At the GFN1-xTB (tight binding) level, VSi$_{5}$C$_{6}$ (space group #115) shows a cell volume of 134.2 Å³ and a number of formula units Z of 1. According to PBEsol, the zirconium nickel silicide ZrNiSi$_{2}$ (space group #31) has a cell volume (8 atoms) of 112.5 Å³. According to HSE06, orthorhombic CsPbBr3 (space group Pnma) has a cell volume (Z = 4) of 790.8 Å³. At the r2SCAN level, the ytterbium manganese boride YbMnB$_{4}$ (space group #65) shows a cell volume of 225.1 Å³, a number of atoms in the cell of 24 and a volume per atom of 9.380 Å³.